At the r²SCAN+U shifted to the HSE06 gap level, Ba₂AgCo₃F₁₂ (#12) shows a long-wavelength refractive index of 1.60, an electronic part of the relative permittivity (ε_el) of 2.57, an optical constant n at 589 nm of 1.64, a Δn (long-wavelength limit) of 0.054, a birefringence Δn at 589 nm of 0.081 and a lowest photon energy with direct absorption coefficient α_dir ≥ 1 μm⁻¹ of 2.56 eV. At the r2SCAN meta-GGA level, LaMn₄Sb₁₂ (#204) shows a per-atom electron population of the occupied La(5d) states of 2.1, an E_F-referenced center of mass of the occupied La 5d partial DOS of -2.88 eV, a per-atom electron population of the occupied La(4f) states of 0.2, an E_F-referenced center of mass of the occupied La 4f partial DOS of -1.59 eV, a per-atom electron population of the occupied Mn(3d) states of 5.6 and an E_F-referenced center of mass of the occupied Mn 3d partial DOS of -3.26 eV. According to r2SCAN meta-GGA, V₅Mo (#65) has an electronic density of states at the Fermi level N(E_F) of 1.34 per eV per atom. At the r2SCAN meta-GGA level, Li₂Ta₄O₁₁ (#167) shows an electronic part of the relative permittivity (ε_el) of 4.69, an ionic dielectric constant of 44.3, a refractive index of 2.17, a birefringence Δn of 0.055, a reflectivity below the band gap of 0.136 and an electronic polarizability of 26.9 Å³ per formula unit.